Computed values

HSE06 run on BaCdAsF (P4/nmm) (remark: or more) finished: maximum effective mass of holes over all directions with the HSE06 hybrid functional = 50 m₀